Computed values

Ca6Se5S in C2/m by r2SCAN+rVV10 => shear modulus 38.3 GPa, Young's modulus E 93.3 GPa, Poisson coefficient 0.22, density 3.65 g/cm3, bulk modulus 55.2 GPa, universal anisotropy index (5G_V/G_R + K_V/K_R − 6) 0.37
Ba3Ag8Ga3 in P-1 by DFT-r2SCAN => electronic density of states near the Fermi level (within about 0.4 eV) 0.476 states/eV per atom